Simulation summary

Calculations on Ca3Ga2Ge3O12 (Ia-3d) with HSE06 yield a calculated E$_g$ (direct) of 5.12 eV and a calculated SOC-corrected band gap of 5.12 eV.
Calculations on GaO (Pbca) with HSE06 yield a calculated E$_g$ (direct) of 2.94 eV, a calculated SOC-corrected band gap of 2.94 eV, a density ρ of 4.90 g/cm3 and an E$_{compound}$ − E$_{competing}$ phases of -42 meV per atom.